First-principles data

formula  space group  method  remark  photon energy at which absorption reaches 1 per μm [eV]
Hg₂MoO₄  P2₁/c  r2SCAN with independent particles and HSE06's gap, where absorption reaches 1 per μm  by direct transitions alone, 0.08 eV above the indirect gap  3.54